Within PET-OMat-S (machine-learned potential), Co1 In1 Pd1 Ti1 in P4/nmm is found to have a unit-cell volume of 122.8 Å³, a number of atoms in the cell of 8 and a volume per atom of 15.35 Å³.